DFT results

r²SCAN+rVV10 run on ordered Rb₀.₅Na₀.₅GaCl₄ (R-3, #148) finished: in-plane (ab) hole effective mass = 13 mₑ, m*_h,∥c = 15 mₑ
r²SCAN+rVV10 run on C₁₆H₁₄N₄O₆ (C2/c, #15) finished: b-axis hole mass m_h,b = 7.0 mₑ, m*_h,∥c = 29 mₑ